Computed values

LaTh<sub>2</sub>SbTe<sub>2</sub> (space group P-3m1), (01-12) slab; RPBE; adsorption energy of H by RPBE: -0.03 eV
Ir<sub>4</sub>GaGe<sub>4</sub> (space group P-4c2), (104) slab; RPBE; adsorption energy of H by RPBE: -0.39 eV; adsorption energy of OH by RPBE: -0.18 eV; adsorption energy of H less that of OH by RPBE: -0.21 eV
NbO (space group Pm-3m), (100) surface, slab: large; RPBE; adsorption energy of H by RPBE: -0.46 eV
TiVN (space group P4/nmm), (001) slab, slab: large; RPBE; adsorption energy of H by RPBE: 0.33 eV; adsorption energy of S by RPBE: 0.27 eV; adsorption energy of H less that of S by RPBE: 0.05 eV
Li<sub>2</sub>Tb<sub>2</sub>Ni<sub>15</sub> (space group R-3m), (10-11) slab; RPBE; adsorption energy of H by RPBE: -0.60 eV; adsorption energy of CH3 by RPBE: 0.49 eV; adsorption energy of H less that of CH3 by RPBE: -1.09 eV
Sm3Ir (space group Pnma), (010) surface; RPBE; adsorption energy of H by RPBE: -0.85 eV; adsorption energy of CO by RPBE: -1.611 eV; adsorption energy of H less that of CO by RPBE: 0.76 eV
Mo4NiC2 (space group I4/mmm), (001) surface, slab: large; RPBE; adsorption energy of H by RPBE: 0.24 eV; adsorption energy of CO by RPBE: -0.97 eV; adsorption energy of H less that of CO by RPBE: 1.21 eV
Sc<sub>5</sub>GeTe<sub>5</sub> (space group C2/m), (010) slab; RPBE; adsorption energy of H by RPBE: 0.37 eV